Simulation summary

## VSiCSn (space group R3m)
rev-vdW-DF2 results
unit-cell volume (hexagonal axes): 187.0 Å³
number of atoms in the cell: 12
volume per atom: 15.58 Å³

## MgHfSi2O7 (space group C2)
DFT-PBEsol results
unit-cell volume: 250.9 Å³
number of formula units Z: 2

## LiVN2 (space group Pna21)
DFT-HSE06 results
unit-cell volume (Z = 4): 177.6 Å³
volume per atom: 11.10 Å³

## LiPtGa (space group P-3m1)
DFT-PBEsol results
unit-cell volume (6 atoms): 82.98 Å³

## Ir3Li (space group P4/mmm)
vdW-DF-cx results
unit-cell volume: 55.21 Å³
number of atoms in the cell: 4

## Rb2TlInO4 (space group P2/m)
MACE-MPA-0 (machine-learned potential) results
unit-cell volume (Z = 1): 134.7 Å³
volume per atom: 16.84 Å³

## MoPt3NiSi7 (space group Pmm2)
optPBE-vdW results
unit-cell volume: 193.8 Å³
number of atoms in the cell: 12
volume per atom: 16.15 Å³

## chalcopyrite CdSnAs2 (space group I-42d)
r2SCANh results
unit-cell volume: 449.9 Å³
number of atoms in the cell: 16

## Be2CON2 (space group Pnma)
r2SCAN+rVV10 results
unit-cell volume (24 atoms): 212.9 Å³

## Bi2Ge2S7 (space group C2/m)
DFT-r2SCAN results
unit-cell volume (Z = 2): 578.7 Å³

## Cd5Zn2Te7 (space group R3m)
DFT-HSE06 results
unit-cell volume (hexagonal axes): 1406 Å³
number of atoms in the cell: 42

## HfPdAgSn (space group F-43m)
PBEsol+SOC results
unit-cell volume: 287.8 Å³
number of formula units Z: 4

## SrMgSnSe4 (space group Fdd2)
PBE+D3 results
unit-cell volume: 6301 Å³
number of atoms in the cell: 224

## BaIr4Si4 (space group I4/m)
DFT-r2SCAN results
unit-cell volume (18 atoms): 317.3 Å³

## NaLiBe2F6 (space group C2/c)
DFT-PBE results
unit-cell volume (40 atoms): 421.2 Å³

## Li4Pu3AsS8 (space group R-3m)
DFT-r2SCAN results
unit-cell volume (hexagonal axes): 990.2 Å³
number of atoms in the cell: 48

## Ta5WN6 (space group Cm)
DFT-r2SCAN results
unit-cell volume (24 atoms): 270.5 Å³
volume per atom: 11.27 Å³

## MgHgSe2 (space group I-42d)
DFT-r2SCAN results
unit-cell volume: 445.1 Å³
number of formula units Z: 4
volume per atom: 27.82 Å³

## NH2Cl (space group P21)
r2SCAN+D4 results
unit-cell volume: 116.2 Å³
number of formula units Z: 2

## Sn2SeTe (space group Pmm2)
DFT-PBEsol results
unit-cell volume (4 atoms): 116.2 Å³

## Sr3GeS (space group Pm-3m)
PBEsol+SOC results
unit-cell volume: 170.6 Å³
number of atoms in the cell: 5

## PtNiAuZn (space group F-43m)
DFT-PBE results
unit-cell volume (Z = 4): 232.3 Å³

## ZrVH3 (space group Cmcm)
DFT-PBE results
unit-cell volume: 177.0 Å³
number of atoms in the cell: 20
volume per atom: 8.850 Å³

## Y2TaReN6 (space group Pmn21)
DFT-r2SCAN results
unit-cell volume (20 atoms): 300.8 Å³